Crystal	Symmetry	Method	Birefringence	Refractive index
Tl4ZrTi2O8	C2/m	r²SCANh, of the electrons alone, at long wavelengths	0.132	2.151
Ti3SnO8	P2/m	r²SCANh, of the electrons alone, at long wavelengths	0.241	2.362
K2NaInP2	Ibam	HSE06, of the electrons alone, at long wavelengths	0.366	2.400
ZnI2Cl	C2	r²SCANh, of the electrons alone, at long wavelengths	0.568	1.932